Calculated properties

MS1 gives LaHfSbO6 in P312 (remark: doubtful) a directional harmonic mean hole mass ⟨1/m_h*⟩⁻¹ of 3.258 m_e.

LAK predicts that Ge2 N8 Si3 Sn1 in Cc (remark: doubtful) has a directional harmonic mean hole mass ⟨1/m_h*⟩⁻¹ of 1.427 m_e.

rVV10 predicts that C8H22N2O20 in P-1 (remark: doubtful) has a directional harmonic mean hole mass ⟨1/m_h*⟩⁻¹ of 8.608 m_e.

PBEsol gives Sc4GaN5 in I-4m2 a directional harmonic mean hole mass ⟨1/m_h*⟩⁻¹ of 1.404 m_e, a G_VRH of 47.63 GPa, an aggregate Young's modulus Y (VRH) of 129.5 GPa, a C11 of 246.8 GPa and a C12 of 77.83 GPa.

r2SCAN+rVV10+SOC predicts that Al2 Au2 S1 Se3 in Pm has a directional harmonic mean hole mass ⟨1/m_h*⟩⁻¹ of 0.314 m_e and a mixing energy relative to AuAlS2 and AuAlSe2 in the Pccm structure of 1.136 meV atom⁻¹.

LDA predicts that Ca1 Sr4 Te5 in I4/mmm has a directional harmonic mean hole mass ⟨1/m_h*⟩⁻¹ of 0.318 m_e.

GLLB-SC predicts that Hg1 Te3 Zn2 in Imm2 has a directional harmonic mean hole mass ⟨1/m_h*⟩⁻¹ of 0.140 m_e.

r2SCAN+rVV10 gives PtMnS4 in P2/m (remark: not the ground state; doubtful: the gap is so narrow that the bands may be inverted) a directional harmonic mean hole mass ⟨1/m_h*⟩⁻¹ of 1.006 m_e.

optB88-vdW predicts that Li1 Ta1 Te2 in P63/mmc has a directional harmonic mean hole mass ⟨1/m_h*⟩⁻¹ of 0.900 m_e.

rev-vdW-DF2 gives Ga2 S4 Zn1 in P-3m1 (at 8 GPa) a directional harmonic mean hole mass ⟨1/m_h*⟩⁻¹ of 0.565 m_e.

r²SCAN gives C7H5Cl2NO2 in P-1 (remark: doubtful) a directional harmonic mean hole mass ⟨1/m_h*⟩⁻¹ of 4.132 m_e.

r²SCAN gives Hf1 K2 Se1 Sn1 Te3 in Pm a directional harmonic mean hole mass ⟨1/m_h*⟩⁻¹ of 0.284 m_e, a max. Γ phonon freq. (computed cell) of 158.3 cm-1 and a mixing energy relative to K2SnHfSe4 and K2SnHfTe4 in the P2/m structure of 9.981 meV atom⁻¹.